First-principles data

When ordered Ga0.4Al0.6Bi (I-4m2) is calculated with PET-OMat-S+D3(BJ) (machine-learned potential), the cell volume is 646.7 Å³, the number of atoms in the cell is 20 and the volume per atom is 32.34 Å³.
We ran r2SCAN on SmBiNb2O8 (C2) and found that its cell volume is 313.7 Å³ and its number of formula units Z is 2.
We ran PET-OMat-S (machine-learned potential) on TiMoCo3Ga3 (P-4m2) and found that its cell volume is 105.8 Å³ and its number of atoms in the cell is 8.
When V4PtZn (P4/mmm) is calculated with r2SCAN, the cell volume (Z = 1) is 82.69 Å³ and the volume per atom is 13.78 Å³.
When Si2GeC (P-4m2) is calculated with PET-OMAD-S (machine-learned potential), the cell volume is 59.88 Å³ and the number of atoms in the cell is 4.
When Ba2AgAu4Sb3 (P-4m2) is calculated with MACE-MPA-0 (machine-learned potential), the cell volume is 268.2 Å³, the number of formula units Z is 1 and the volume per atom is 26.82 Å³.
When VPtNi (P-6m2) is calculated with HSE06, the cell volume (3 atoms) is 38.24 Å³.
We ran r2SCAN on K4Pt2S2TeSe (Cm) and found that its cell volume is 541.3 Å³, its number of formula units Z is 2 and its volume per atom is 27.06 Å³.
When In2BP2Sb (P3m1) is calculated with vdW-DF-cx, the cell volume is 143.1 Å³ and the number of atoms in the cell is 6.
We ran r2SCAN+rVV10 on GaPSe2S2 (P2_1/c) and found that its cell volume is 592.8 Å³ and its number of formula units Z is 4.
We ran r2SCAN+rVV10 on Bi2TeI (R-3m) and found that its cell volume (hexagonal axes) is 915.8 Å³ and its number of formula units Z is 6.
We ran MACE-MPA-0 (machine-learned potential) on CaAgO2 (C2/m) (remark: doubtful) and found that its cell volume (Z = 4) is 221.1 Å³ and its volume per atom is 13.82 Å³.
When W2TiSiC4 (P3m1) is calculated with r2SCAN, the cell volume is 97.82 Å³ and the number of formula units Z is 1.
When Ti4FeSb2 (I4/mcm) is calculated with r2SCAN, the cell volume is 521.1 Å³, the number of formula units Z is 4 and the volume per atom is 18.61 Å³.
We ran PBEsol on Nb3Co4Cu (I4/mmm) and found that its cell volume is 204.4 Å³ and its number of atoms in the cell is 16.
We ran r2SCAN on lutetium tantalate (Pc) and found that its cell volume is 145.3 Å³, its number of atoms in the cell is 12 and its volume per atom is 12.11 Å³.
When K2SnSi3O9·H2O (P2_12_12_1) is calculated with r2SCAN, the cell volume (72 atoms) is 950.4 Å³ and the volume per atom is 13.20 Å³.
We ran r2SCAN+D3(BJ) on Hf4S7Se (P3m1) and found that its cell volume is 273.4 Å³, its number of formula units Z is 1 and its volume per atom is 22.79 Å³.
When Ge5Te6 (C2/m) is calculated with r2SCAN+rVV10, the cell volume is 591.6 Å³ and the number of formula units Z is 2.
When HfMoZr4N6 (Pm) is calculated with MACE-MPA-0 (machine-learned potential), the cell volume (Z = 1) is 142.5 Å³.
When Ga2AsBi (I-42d) is calculated with r2SCAN, the cell volume is 431.4 Å³ and the number of formula units Z is 4.
We ran PBEsol on Pd2SeS (P4_2) and found that its cell volume is 291.2 Å³ and its number of formula units Z is 4.
When rubidium hydrogen sulfide (P2_1/m) is calculated with SevenNet-l3i5 (machine-learned potential), the cell volume (Z = 2) is 166.6 Å³.
We ran r2SCAN on Sr2Zn3In4Sn (P-4m2) and found that its cell volume (Z = 1) is 250.6 Å³ and its volume per atom is 25.06 Å³.